AsBaSe2 (No. 5) by r²SCAN+rVV10 -> calculated direct gap Eg^dir 1.50 eV
Ge6MoW2 (No. 21) by r2SCAN meta-GGA -> density 11.02 g cm⁻³, average nearest-neighbor distance 2.646 Å, lattice parameter a 4.804 Å, length of lattice vector b 8.333 Å, cell length c 6.768 Å, average distance from the W site to its 10 nearest neighbors 2.726 Å
BaIrO2 (Cmcm), (110) surface, ending in Ba over O by r2SCAN meta-GGA -> direction-averaged surface stress (tensile positive) 1.1 N/m
Ni9Sn (No. 83) by r2SCAN meta-GGA -> V/N 11.4 Å³ per atom
phase III KNO3, free holes by HSE06+SOC -> Seebeck coefficient at 900 K and a carrier concentration of 1e+18 cm⁻³ 816 μV/K, Seebeck coefficient at 900 K and a carrier concentration of 1e+19 cm⁻³ 618 μV/K, Seebeck coefficient at 900 K and a carrier concentration of 1e+20 cm⁻³ 420 μV/K, Seebeck coefficient at 900 K and a carrier concentration of 1e+21 cm⁻³ 223 μV/K
Cu2Si (No. 189), neutral Si vacancy (V_Si) (site 2 of 2), supercell of 27 atoms, under silicon-rich conditions by HSE06 hybrid DFT (remark: doubtful: it includes the strain energy of another functional's geometry) -> defect formation energy -0.53 eV
LiO2Sc (No. 141), Sc vacancy (V_Sc), defect formation energy minimized over growth conditions by r²SCAN with HSE06 band edges (remark: further charges may be stable) -> formation energy in the +1 charge state with the Fermi level at the valence band maximum 4.33 eV, formation energy in the 0 charge state with the Fermi level at the valence band maximum 5.63 eV, formation energy in the -1 charge state with the Fermi level at the valence band maximum 7.26 eV, formation energy in the -2 charge state with the Fermi level at the valence band maximum 7.77 eV, formation energy in the -3 charge state with the Fermi level at the valence band maximum 9.51 eV
CGeSn2 (No. 186) by DFT-LDA -> lowest zone-center optical phonon frequency (negative if imaginary) 40.20 1/cm